Ce$_{8}$ThC$_{9}$ (space group I4/mmm, No. 139) was studied in r2SCAN, where its cell volume equals 637.9 Å³ and its number of formula units Z equals 2.

Within r2SCAN, 2H-LiTaS2 (space group P63/mmc) is found to have a volume of the conventional unit cell (8 atoms) of 125.4 Å³ and a volume per atom of 15.67 Å³.

Within r2SCAN, Ag3Au2Zn2 (space group R-3m) is found to have a unit-cell volume (hexagonal axes) of 347.3 Å³ and a number of atoms in the cell of 21.

HfV4 (space group C2/m) was studied in rev-vdW-DF2, where its unit cell volume equals 150.2 Å³ and its number of formula units Z equals 2.